DFT results

MgGa2HfO6 (space group R3, #146); MACE-MPA-0 (machine-learned potential); lowest optical phonon frequency at Γ (imaginary shown as negative): 119.7 cm^-1
SmIrIn (space group Pnma); r2SCAN; atomic volume: 22 A^3/atom
YScGeO5 (space group C2/c, #15); PBEsol; CBM effective mass: 0.44 m0
Co3Cu5 (space group R-3m, #166); r2SCAN; shear modulus: 73 GPa; Young modulus: 193 GPa